Compound  Symmetry  Functional  Result
AlB2-type B₂Hf  -  r2SCAN  compliances at 0 K (S11 + S12) 1.65 1/TPa; compliances at 0 K (S13) -0.44 1/TPa; compliances at 0 K (S33) 2.46 1/TPa
NiSi₃Y  #65  r2SCAN  compliances at 0 K (S11) 4.39 1/TPa; compliances at 0 K (S22) 3.55 1/TPa; compliances at 0 K (S33) 4.93 1/TPa; compliances at 0 K (S12) -0.86 1/TPa; compliances at 0 K (S13) -0.69 1/TPa; compliances at 0 K (S23) -0.82 1/TPa